Calculated properties

CaAgSi (space group P-6m2); r2SCAN; width of the energy range where the principal components of Re ε differ in sign 0.21 eV; average interband dielectric loss factor ε″ over the 800–2500 nm band 13
In3AuSr4 (space group P4/mmm, tetragonal); r2SCAN; width of the energy range where the principal components of Re ε differ in sign 0.00 eV; average interband dielectric loss factor ε″ over the 800–2500 nm band 24
Cu5Mg (space group Cmmm, orthorhombic); r2SCAN; width of the energy range where the principal components of Re ε differ in sign 0.00 eV; average interband dielectric loss factor ε″ over the 800–2500 nm band 12
Zn2NiMgLa (space group Imm2, orthorhombic); r2SCAN; width of the energy range where the principal components of Re ε differ in sign 0.00 eV; average interband dielectric loss factor ε″ over the 800–2500 nm band 41
Cd3Zr5 (space group P4/mmm, tetragonal); r2SCAN; width of the energy range where the principal components of Re ε differ in sign 0.00 eV; average interband dielectric loss factor ε″ over the 800–2500 nm band 37
SrRhB2O6 (space group R-3, rhombohedral); r2SCAN; width of the energy range where the principal components of Re ε differ in sign 0.13 eV; average interband dielectric loss factor ε″ over the 800–2500 nm band 0.61
AlGa6Ag2 (space group R3, rhombohedral); r2SCAN; width of the energy range where the principal components of Re ε differ in sign 0.00 eV; average interband dielectric loss factor ε″ over the 800–2500 nm band 93
Pt2EuSi2 (space group I4/mmm, tetragonal); r2SCAN; width of the energy range where the principal components of Re ε differ in sign 0.00 eV; average interband dielectric loss factor ε″ over the 800–2500 nm band 43
ordered Mg0.5Zn1.5Ni (space group P6/mmm, hexagonal); r2SCAN; width of the energy range where the principal components of Re ε differ in sign 0.00 eV; average interband dielectric loss factor ε″ over the 800–2500 nm band 30
SrTeSe2 (space group Pm, monoclinic); r²SCAN+rVV10; width of the energy range where the principal components of Re ε differ in sign 2.38 eV; average interband dielectric loss factor ε″ over the 800–2500 nm band 8.7
Al5CuPd6 (space group Immm, orthorhombic); r2SCAN; width of the energy range where the principal components of Re ε differ in sign 0.00 eV; average interband dielectric loss factor ε″ over the 800–2500 nm band 9.3
In5Mg2Sc (space group I4/mmm, tetragonal); r2SCAN; width of the energy range where the principal components of Re ε differ in sign 0.00 eV; average interband dielectric loss factor ε″ over the 800–2500 nm band 56
Ba2Pd4Zn3In (space group P-4m2); r2SCAN; width of the energy range where the principal components of Re ε differ in sign 0.00 eV; average interband dielectric loss factor ε″ over the 800–2500 nm band 39
Sr2RhGa6 (space group P-3m1); r2SCAN; width of the energy range where the principal components of Re ε differ in sign 0.00 eV; average interband dielectric loss factor ε″ over the 800–2500 nm band 54
Co3W (space group P-6m2, hexagonal); r2SCAN; width of the energy range where the principal components of Re ε differ in sign 0.00 eV; average interband dielectric loss factor ε″ over the 800–2500 nm band 64
Cu5Mn (space group Cmmm, orthorhombic); r2SCAN; width of the energy range where the principal components of Re ε differ in sign 0.00 eV; average interband dielectric loss factor ε″ over the 800–2500 nm band 17